Simulation summary

compound; symmetry; case; theory; lattice constant a [Å]; lattice constant c [Å]; density [g/cm³]; mean distance to the nearest neighbour [Å]; shortest distance from Au to its first shell of neighbours [Å]; longest distance from Au to its first shell of neighbours [Å]
Mo2Au; I4/mmm; pressurized to 10 GPa; DFT-r2SCAN; 2.649; 13.27; 13.87; 2.649; 2.649; 2.894